Computed values

r²SCAN+rVV10 gives ZnIn2SnAs4 [I-42m] a phonon entropy at 50 K of 44.0 J/(mol K), a phonon entropy at 100 K of 114.4 J/(mol K), a phonon entropy at 200 K of 224.0 J/(mol K), a phonon entropy at 298 K of 296.8 J/(mol K), a phonon entropy at 600 K of 432.8 J/(mol K) and a phonon entropy at 1000 K of 533.6 J/(mol K).